Ba2In2O5 (barium indium oxide) (space group Ima2, #46) was studied in r2SCAN meta-GGA, where its maximum directional lattice thermal conductivity at 300 K from the Boltzmann transport equation with r2SCAN equals 2.96 W/m·K.
ZnGaON (space group P3m1, #156) (temperature: 300) was studied in r2SCAN meta-GGA, where its maximum directional lattice thermal conductivity at 300 K from the Boltzmann transport equation with r2SCAN equals 74.69 W/m·K, its average LTC at 300 K excluding isotope scattering, from r2SCAN Boltzmann transport calculations equals 75.97 W/m·K, its Γ_4ph/Γ_total of heat-carrying phonons at 300 K (r2SCAN, BTE) equals 7.0 %, its thermal-conductivity-weighted median phonon mean free path at 300 K from r2SCAN BTE calculations equals 375.0 nm, its r2SCAN-BTE κl ∥ a at 300 K equals 74.69 W/m·K and its κL along b at 300 K (r2SCAN, phonon BTE) equals 74.69 W/m·K.
InSnSiAs (space group R3m, #160) (temperature: 300) was studied in r2SCAN+rVV10, where its maximum directional lattice thermal conductivity at 300 K from the Boltzmann transport equation with r2SCAN equals 29.75 W/m·K, its average LTC at 300 K excluding isotope scattering, from r2SCAN Boltzmann transport calculations equals 30.57 W/m·K, its Γ_4ph/Γ_total of heat-carrying phonons at 300 K (r2SCAN, BTE) equals 21.0 %, its thermal-conductivity-weighted median phonon mean free path at 300 K from r2SCAN BTE calculations equals 599.5 nm, its r2SCAN-BTE κl ∥ a at 300 K equals 29.75 W/m·K and its κL along b at 300 K (r2SCAN, phonon BTE) equals 29.75 W/m·K.